We ran r2SCAN+rVV10 on Sr3Nd2UAs6 (C2/m, No. 12) and found that its cell volume is 675.8 Å³ and its number of formula units Z is 2.
When TaVC (P3m1, No. 156) is calculated with GGA-PBE, the volume of the conventional unit cell (Z = 1) is 37.59 Å³.
We ran PET-OMAD-S (machine-learned potential) on Sc4MgZn3Sn4 (Imm2, No. 44) and found that its volume of the unit cell is 476.1 Å³ and its number of atoms in the cell is 24.
We ran r2SCAN meta-GGA on Na3Li3H4At2 (C222, No. 21) and found that its cell volume V (24 atoms) is 426.6 Å³ and its volume per atom is 17.78 Å³.
When SbBrCl4 (P1) is calculated with r2SCAN+D4, the unit cell volume (6 atoms) is 197.1 Å³ and the volume per atom is 32.85 Å³.
We ran MACE-MPA-0 (machine-learned potential) on In2GaN3 (Immm, No. 71) and found that its cell volume V (12 atoms) is 143.3 Å³.
We ran GGA-PBE on CsO (Immm, No. 71) and found that its unit cell volume (8 atoms) is 221.0 Å³.
We ran r2SCAN meta-GGA on Ca3MgRh4N4 (I-42m, No. 121) and found that its volume of the conventional unit cell is 365.9 Å³ and its number of atoms in the cell is 24.
We ran r2SCAN+U on MgAl2O4 (Imma, No. 74) and found that its conventional cell volume is 259.6 Å³, its number of formula units Z is 4 and its volume per atom is 9.270 Å³.
When ordered Ta0.5Nb0.5As (Pmm2, No. 25) is calculated with GGA-PBEsol, the cell volume V is 136.8 Å³ and the number of atoms in the cell is 8.
We ran WC on BaPbHf2O6 (P4/mmm) and found that its unit cell volume (10 atoms) is 141.3 Å³.
When SnPb5SeTe5 (Pm, No. 6) is calculated with PET-OMat-S (machine-learned potential), the volume of the conventional unit cell (12 atoms) is 412.4 Å³.
When Mg2Zn2Si3As6S (P1, No. 1) is calculated with r2SCANh, the conventional cell volume (Z = 1) is 310.5 Å³ and the volume per atom is 22.18 Å³.
When NbS (P-6m2, No. 187) is calculated with DFT-LDA, the cell volume is 29.86 Å³ and the number of atoms in the cell is 2.
When HfO2 (Pca21, No. 29) is calculated with MACE-MPA-0 (machine-learned potential), the volume of the unit cell (Z = 4) is 134.9 Å³ and the volume per atom is 11.25 Å³.
We ran HSE06+D3(BJ) on C10H4Sb2S2 (P21/c) and found that its volume of the unit cell (Z = 2) is 476.1 Å³.
When HfZrN2S (Cm) is calculated with GGA-PBEsol, the unit cell volume (Z = 6) is 413.4 Å³.
We ran GGA-PBEsol on CsAuO2 (Cmcm, No. 63) and found that its volume of the conventional unit cell is 386.4 Å³, its number of formula units Z is 4 and its volume per atom is 24.15 Å³.
We ran PET-OMat-S (machine-learned potential) on Ca6BiSbN2 (Fm-3m, No. 225) and found that its cell volume is 938.8 Å³ and its number of atoms in the cell is 40.
When Ba4C3F (Pm-3m, No. 221) is calculated with r2SCAN meta-GGA, the unit-cell volume (8 atoms) is 194.7 Å³.
When Mg3CdZn2O6 (Cm, No. 8) is calculated with GGA-PBE, the cell volume is 311.8 Å³, the number of atoms in the cell is 24 and the volume per atom is 12.99 Å³.
When LaPdAs (P63/mmc) is calculated with GGA-PBEsol, the volume of the unit cell (Z = 2) is 129.9 Å³.
When BaSc2Se4 (Cmcm) is calculated with r2SCAN+rVV10, the unit cell volume (Z = 4) is 717.4 Å³.
When Sr7Fe2O11 (I4/mmm, No. 139) is calculated with r2SCAN meta-GGA, the volume of the conventional unit cell (Z = 2) is 576.0 Å³.